DFT results

crystal	space group	case	method	result	observed
rutile VO2	P42/mnm	+1.5% shear strain between [001] and [100]	PBEsol+DMFT	electronic heat capacity coefficient γ 20.502 mJ/(mol K²)	-
Hf4Ru5Zn	P4/mmm, tetragonal	at 5 GPa	PBEsol+DMFT	electronic heat capacity coefficient γ 9.37 mJ/(mol K²)	-
IrRu4Ag	P3m1	-	PBEsol+DMFT	electronic heat capacity coefficient γ 13.692 mJ/(mol K²)	-
ScMgAu	P63/mmc, hexagonal	-	r²SCAN	energy above hull 8 meV/atom; cohesive energy 3.71 eV/atom; states at Fermi level 0.56 per eV per atom; unenhanced Sommerfeld coefficient 3.99 mJ/(mol K²); density 7.52 g/cm³; formation energy with spin-orbit coupling -0.687 eV/atom	-
Zr2Ni2Sn	Cmmm, orthorhombic	(010) plane strained biaxially by +0.75%	PBEsol+DMFT	electronic heat capacity coefficient γ 7.895 mJ/(mol K²)	-
AgAu6Al2	Amm2, orthorhombic	-	r²SCAN	energy above hull 86 meV/atom; cohesive energy 3.55 eV/atom; states at Fermi level 0.22 per eV per atom; unenhanced Sommerfeld coefficient 4.77 mJ/(mol K²); density 13.56 g/cm³; formation energy with spin-orbit coupling -0.161 eV/atom	-
Cs2Cu3Au3S4	P-3m1, trigonal	-	r²SCAN+rVV10, harmonic, at constant volume	harmonic heat capacity at 298 K by r2SCAN 278 J/(mol K)	-
HfZrNi4Al2	P-6m2	-	r²SCAN	energy above hull 0.0 meV/atom; cohesive energy 5.38 eV/atom; states at Fermi level 0.67 per eV per atom; unenhanced Sommerfeld coefficient 12.64 mJ/(mol K²); density 8.08 g/cm³; formation energy with spin-orbit coupling -0.648 eV/atom	-
Mg5Ag6Ge	Immm, orthorhombic	-	r²SCAN	energy above hull 75 meV/atom; cohesive energy 2.60 eV/atom; states at Fermi level 0.25 per eV per atom; unenhanced Sommerfeld coefficient 7.0 mJ/(mol K²); density 6.51 g/cm³	-
Fe2Si	P4/mmm, tetragonal	-	r²SCAN	energy above hull 83 meV/atom; cohesive energy 4.82 eV/atom; states at Fermi level 0.46 per eV per atom; unenhanced Sommerfeld coefficient 3.27 mJ/(mol K²); density 7.26 g/cm³	Fe2Si (phase not stated): density 7 g/cm³
YVO4	I41/amd	element: V	PBEsol, harmonic	ratio of the lowest phonon gap's upper edge to its lower (1 if there is no gap) by PBEsol 1.55; zero-point energy by PBEsol 71.3 meV per atom; vibrational entropy at 298 K by PBEsol 117.6 J/(mol K); mean frequency of V's vibrations by PBEsol 424 cm⁻¹; mean force constant of V by PBEsol 797 N/m; root-mean-square displacement of V along one axis at 0 K by PBEsol 0.0371 Å	-
V6PdAl	Pm-3	-	r²SCAN	energy above hull 64 meV/atom; cohesive energy 4.64 eV/atom; states at Fermi level 1.02 per eV per atom; unenhanced Sommerfeld coefficient 19.28 mJ/(mol K²); density 6.60 g/cm³	-
antiperovskite Co3CuN	-	-	r²SCAN	isochoric heat capacity (50 K) 19.5 J/(mol K); isochoric heat capacity (100 K) 58.5 J/(mol K); isochoric heat capacity (200 K) 90.0 J/(mol K); isochoric heat capacity (298 K) 104.0 J/(mol K); isochoric heat capacity (600 K) 118.0 J/(mol K); isochoric heat capacity (1000 K) 122.0 J/(mol K)	-
SrHf3As4	P63/mmc, hexagonal	-	r²SCAN	energy above hull 47 meV/atom; cohesive energy 5.24 eV/atom; states at Fermi level 0.29 per eV per atom; unenhanced Sommerfeld coefficient 5.44 mJ/(mol K²); density 8.73 g/cm³; formation energy with spin-orbit coupling -1.190 eV/atom	-
DyAsO4	I41/amd	-	r²SCAN	isochoric heat capacity (50 K) 18.0 J/(mol K); isochoric heat capacity (100 K) 50.4 J/(mol K); isochoric heat capacity (200 K) 89.4 J/(mol K); isochoric heat capacity (298 K) 109.8 J/(mol K); isochoric heat capacity (600 K) 135.6 J/(mol K); isochoric heat capacity (1000 K) 144.0 J/(mol K)	-
Ag5AuTe6	P-1	-	r²SCAN+rVV10	energy above hull 45 meV/atom; cohesive energy 2.92 eV/atom; states at Fermi level 0.34 per eV per atom; unenhanced Sommerfeld coefficient 9.5 mJ/(mol K²); density 7.99 g/cm³; formation energy with spin-orbit coupling -0.030 eV/atom	-
mullite-type GdMn2O5	-	-	r²SCAN+U	vibrational entropy (50 K) 6.4 J/(mol K); vibrational entropy (100 K) 28.0 J/(mol K); vibrational entropy (200 K) 83.2 J/(mol K); vibrational entropy (298 K) 135.2 J/(mol K); vibrational entropy (600 K) 253.6 J/(mol K); vibrational entropy (1000 K) 350.4 J/(mol K)	-
MgGa2SiAs4	I-42m, tetragonal	-	r²SCAN	isochoric heat capacity (50 K) 49.6 J/(mol K); isochoric heat capacity (100 K) 107.2 J/(mol K); isochoric heat capacity (200 K) 163.2 J/(mol K); isochoric heat capacity (298 K) 180.8 J/(mol K); isochoric heat capacity (600 K) 194.4 J/(mol K); isochoric heat capacity (1000 K) 197.6 J/(mol K)	-
LaNi2Cu2	I4/mmm, tetragonal	-	r²SCAN	energy above hull 98 meV/atom; cohesive energy 4.33 eV/atom; states at Fermi level 0.46 per eV per atom; unenhanced Sommerfeld coefficient 5.40 mJ/(mol K²); density 8.03 g/cm³	-
Bi2TiO5	Cmc21, orthorhombic	-	r²SCAN	vibrational entropy (50 K) 26.4 J/(mol K); vibrational entropy (100 K) 70.4 J/(mol K); vibrational entropy (200 K) 147.2 J/(mol K); vibrational entropy (298 K) 206.4 J/(mol K); vibrational entropy (600 K) 328.8 J/(mol K); vibrational entropy (1000 K) 427.2 J/(mol K)	-
Mn2Pd3Zn	P2/m, monoclinic	-	r²SCAN	energy above hull 12 meV/atom; cohesive energy 3.92 eV/atom; states at Fermi level 0.14 per eV per atom; unenhanced Sommerfeld coefficient 1.98 mJ/(mol K²); density 9.46 g/cm³	-
GaAl4As4Sb	Imm2, orthorhombic	-	PET-OMAD-S (machine-learned potential)	lowest optical phonon at the zone centre (negative if imaginary) 54.83 cm⁻¹; mean linear thermal expansion coefficient at 300 K 3.118 10⁻⁶/K; mean Grüneisen parameter at 300 K 0.373; heat capacity at constant pressure at 300 K 225.5 J/(mol K); entropy at 298.15 K 312.0 J/(mol K)	-
Rh4IrPd	P4/mmm, tetragonal	-	r²SCAN	energy above hull 46 meV/atom; cohesive energy 5.47 eV/atom; states at Fermi level 1.44 per eV per atom; unenhanced Sommerfeld coefficient 20.28 mJ/(mol K²); density 14.05 g/cm³; formation energy with spin-orbit coupling 0.025 eV/atom	-
Ni5Si	Cmmm	-	PBEsol+DMFT	electronic heat capacity coefficient γ 26.880 mJ/(mol K²)	-